Computed values

Task: estimate the WC result for Ba<sub>2</sub>PbV<sub>6</sub>O<sub>18</sub> (C222) (remark: doubtful: it includes the strain energy of another functional's geometry).
Answer: energy of mixing from BaV2O6 and PbV2O6 in the C222 structure 4.349 meV/atom